crystal  space group  theory  result
Mg$_{6}$LaCa  Amm2, no. 38  r²SCAN  shortest Mg–Mg distance 3.11 Å; La–Mg nearest-neighbor distance 3.38 Å; Ca–Mg nearest-neighbor distance 3.40 Å
Pd8GaGe2  C2/m  r²SCAN  C11 183 GPa; C12 130 GPa; C13 132 GPa; C22 225 GPa; C23 164 GPa; C33 201 GPa
BiSn$_{3}$Sc$_{2}$  I4$_{1}$/amd, no. 141  r²SCAN  mean net atomic charge of Sc from Bader analysis 1.45 e; mean net atomic charge of Sn from Bader analysis -0.77 e; mean net atomic charge of Bi from Bader analysis -0.59 e
Fe$_{9}$Si  I4$_{1}$/a, no. 88  r²SCAN  mean atomic volume 11.6 Å³ per atom
Ag$_{3}$RhP$_{2}$O$_{8}$  C2/m, no. 12  r²SCAN  electron effective mass for density of states calculations 0.61 m0; 300 K effective density of conduction-band states N$_{C}$ 1.2e+19 cm^-3; splitting between the lowest and second-lowest conduction bands 0.34 eV; hole effective mass 3.0 m0; hole DOS mass m$_{dh}$ 3.9 m0; hole effective density of states (Nv) at 300 K 1.9e+20 cm^-3
LaY2Au3  P4/mmm  r²SCAN  absorption cross section per particle volume (C$_{abs}$/V) for a small sphere immersed in water, 400 to 700 nm 32 μm²/μm³; absorption cross section per particle volume (C$_{abs}$/V) for a small sphere immersed in water, 700 to 1350 nm 6.6 μm²/μm³
IrNa$_{2}$Rb$_{3}$O$_{6}$  C2/m, no. 12  r²SCAN  cohesive energy with SOC 3.64 eV per atom
Ti$_{6}$CO$_{2}$  Pnnm, no. 58  r²SCAN  intensity reflection coefficient at 450 nm 47 %; intensity reflection coefficient at 550 nm 49 %; intensity reflection coefficient at 633 nm 48 %; intensity reflection coefficient at 650 nm 49 %